Computed values

monoclinic ScBiO3 [Cc], -3% (001) biaxial strain; GGA-PBEsol; longest Bi–neighbour distance in the first coordination sphere: 2.430 Å; out-of-plane strain normal to (001): 1.968 %